First-principles data

compound & space group & system & observed & functional & remark & result \\
\hline
rhombohedral lanthanum gallate (LaGaO3) & R-3c, #167 & - & - & r²SCAN & - & 50 K vibrational entropy 7.5 J/(mol K); 100 K vibrational entropy 28.5 J/(mol K); 200 K vibrational entropy 73.0 J/(mol K); 298 K vibrational entropy 110.0 J/(mol K); 600 K vibrational entropy 187.0 J/(mol K); 1000 K vibrational entropy 248.5 J/(mol K) \\
Co3 Cu1 Zr4 & Pmm2, #25 & - & - & r²SCAN & - & energy above the ground-state hull 66 meV atom⁻¹; cohesive energy E$_c$ 5.32 eV atom⁻¹; density of states at the Fermi level 0.79 per eV per atom; unrenormalised electronic heat capacity coefficient 14.80 mJ/(mol K²); ρ$_{calc}$ 7.55 g/cm^3 \\
amorphous Fe54Co18Ta18B10 & - & - & - & r²SCAN & a learned potential made the glass & phonon entropy S$_{ph}$ (T = 300 K) 3.54 k_B per atom; zero-point vibrational energy 40.5 meV atom⁻¹ \\
Ge1 P1 Zr3 & Cmcm, #63 & - & - & r²SCAN & - & energy above the ground-state hull 78 meV atom⁻¹; cohesive energy E$_c$ 5.93 eV atom⁻¹; density of states at the Fermi level 0.66 per eV per atom; unrenormalised electronic heat capacity coefficient 7.75 mJ/(mol K²); ρ$_{calc}$ 6.24 g/cm^3 \\
Ag6 Al1 Zn4 & Cmcm, #63 & - & - & r²SCAN & - & energy above the ground-state hull 66 meV atom⁻¹; cohesive energy E$_c$ 2.42 eV atom⁻¹; density of states at the Fermi level 0.22 per eV per atom; unrenormalised electronic heat capacity coefficient 5.6 mJ/(mol K²); ρ$_{calc}$ 8.78 g/cm^3 \\
AlRh & I41/amd & - & - & PBEsol+DMFT & - & linear specific heat coefficient γ 5.192 mJ/(mol K²) \\
Al1 Mn1 Nb6 & Pm-3, #200 & - & - & PBEsol+DMFT & - & linear specific heat coefficient γ 13.752 mJ/(mol K²) \\
Ni1 S8 Zr4 & C2/m, #12 & - & - & PBEsol+DMFT & - & linear specific heat coefficient γ 11.87 mJ/(mol K²) \\
SrScPt & P4/nmm & - & - & r2SCAN+rVV10, harmonic, at constant volume & - & r2SCAN harmonic phonon heat capacity at 298 K 72.0 J/(mol K) \\
Nb2C & P-3m1 & +1.5% biaxial strain in the (10-10) plane & unstrained Nb2C (orthorhombic): Sommerfeld coefficient = 0.84 mJ/(mol K²) (low-temperature specific heat) & PBEsol+DMFT & - & linear specific heat coefficient γ 2.829 mJ/(mol K²) \\
Co1 Fe1 Si1 Ti1 & F-43m, #216 & ε$_{biax}$ = +0.75% in the (001) plane & - & PBEsol+DMFT & - & linear specific heat coefficient γ 23.108 mJ/(mol K²) \\
Hf2 S2 Sn1 Te6 Ti1 & P2/m, #10 & - & - & PBEsol+DMFT & - & linear specific heat coefficient γ 8.11 mJ/(mol K²) \\
Ba1 Ga1 In2 & Amm2, #38 & - & - & r²SCAN & - & energy above the ground-state hull 127 meV atom⁻¹; cohesive energy E$_c$ 2.86 eV atom⁻¹; density of states at the Fermi level 0.42 per eV per atom; unrenormalised electronic heat capacity coefficient 3.96 mJ/(mol K²); ρ$_{calc}$ 6.33 g/cm^3 \\
MnCo3 & P-6m2 & - & - & r²SCAN & - & energy above the ground-state hull 199 meV atom⁻¹; cohesive energy E$_c$ 4.22 eV atom⁻¹; density of states at the Fermi level 0.82 per eV per atom; unrenormalised electronic heat capacity coefficient 7.68 mJ/(mol K²); ρ$_{calc}$ 8.34 g/cm^3 \\
In3 Ti12 Zn1 & P4/mmm, #123 & - & - & r²SCAN & - & energy above the ground-state hull 14 meV atom⁻¹; cohesive energy E$_c$ 4.22 eV atom⁻¹; density of states at the Fermi level 0.62 per eV per atom; unrenormalised electronic heat capacity coefficient 23.4 mJ/(mol K²); ρ$_{calc}$ 5.62 g/cm^3 \\
As3 Ni2 Zr2 & C2/m, #12 & - & - & r²SCAN & - & energy above the ground-state hull 37 meV atom⁻¹; cohesive energy E$_c$ 5.07 eV atom⁻¹; density of states at the Fermi level 0.45 per eV per atom; unrenormalised electronic heat capacity coefficient 7.35 mJ/(mol K²); ρ$_{calc}$ 7.45 g/cm^3 \\
Re1 S6 V2 & Cm, #8 & uniaxially strained by +1.5% along [010], zero transverse strain & - & PBEsol+DMFT & - & linear specific heat coefficient γ 10.134 mJ/(mol K²) \\
Ge2 Y1 & Cmmm, #65 & - & - & r²SCAN & - & energy above the ground-state hull 75 meV atom⁻¹; cohesive energy E$_c$ 4.57 eV atom⁻¹; density of states at the Fermi level 0.28 per eV per atom; unrenormalised electronic heat capacity coefficient 1.98 mJ/(mol K²); ρ$_{calc}$ 6.07 g/cm^3 \\
silica (SiO$_2$) & Ia-3d, #230 & - & SiO2 (quartz, P3121): heat capacity = 44.7 J/(mol K) (single crystal, 300 K) & r2SCAN, harmonic, at constant volume & - & r2SCAN harmonic phonon heat capacity at 298 K 44.1 J/(mol K) \\
O12 Te1 W3 & P1, #1 & - & - & r2SCAN+U, harmonic & - & ratio of upper to lower edge of the lowest phonon band gap (r2SCAN+U, 1 if no gap) 1.25; r2SCAN+U ZPE 75.5 meV atom⁻¹; S$_{vib}$ (298 K, r2SCAN+U) 285 J/(mol K) \\
Nb1 W1(111) surface & Fd-3m, #227 & slab thickness = 7.4 Å & - & PBEsol+DMFT & - & linear specific heat coefficient γ 5.258 mJ/(mol K²) \\
As1 P1 Sr2 Zn1 & Cmc2$_1$, #36 & - & - & r2SCAN+rVV10 & - & C$_V$ at 50 K 43.5 J/(mol K); C$_V$ at 100 K 86.0 J/(mol K); C$_V$ at 200 K 112.5 J/(mol K); C$_V$ at 298 K 119.0 J/(mol K); C$_V$ at 600 K 123.0 J/(mol K); C$_V$ at 1000 K 124.0 J/(mol K) \\
Ba3NiRuIrO9 & P-3m1 & - & - & r2SCAN+U & - & energy above the ground-state hull 9 meV atom⁻¹; density of states at the Fermi level 0.33 per eV per atom; unrenormalised electronic heat capacity coefficient 11.6 mJ/(mol K²); ρ$_{calc}$ 7.39 g/cm^3; E$_{form}$ (SOC) -2.073 eV atom⁻¹ \\
As3 Ga1 In3 P1 & R3m, #160 & - & - & GGA-PBEsol & - & lowest ω$_{opt}$(Γ) (< 0 if imaginary) 37.28 cm^-1; direction-averaged CLTE at 300 K 5.390 ppm/°C; Grüneisen coefficient at a temperature of 300 K 0.649; C$_p$ at 300 K 188.24 J/(mol K); absolute entropy at 298.15 K 289.76 J/(mol K) \\